compound & symmetry & theory & result \\
\hline
FePd6Te & P4/mmm & r2SCAN meta-GGA & Fe atomic magnetic moment μ(Fe) 3.61 μ_B \\
FeCo$_2$Pt$_3$ & Cmmm & r2SCAN meta-GGA & Fe atomic magnetic moment μ(Fe) 3.39 μ_B \\
V$_2$Se$_3$S & Pm & r²SCAN+rVV10 & S atomic magnetic moment μ(S) -0.09 μ_B \\
CrNiIr2 & I4/mmm & r2SCAN meta-GGA & Cr atomic magnetic moment μ(Cr) 2.12 μ_B; Ni atomic magnetic moment μ(Ni) -0.82 μ_B; Ir atomic magnetic moment μ(Ir) -0.47 μ_B \\
Tl$_2$CrPuS$_4$ & P2/m & r2SCAN meta-GGA & Cr atomic magnetic moment μ(Cr) 3.00 μ_B; Pu atomic magnetic moment μ(Pu) 4.61 μ_B \\
Bi$_2$In$_3$O$_8$ & C2/m & r2SCAN meta-GGA & Bi atomic magnetic moment μ(Bi) 0.03 μ_B \\
Li$_4$MnTiO$_6$ & C2 & r²SCAN+U & Mn atomic magnetic moment μ(Mn) 2.61 μ_B \\
LaIrSbO$_6$ & P312 & r2SCAN meta-GGA & Ir atomic magnetic moment μ(Ir) 0.47 μ_B \\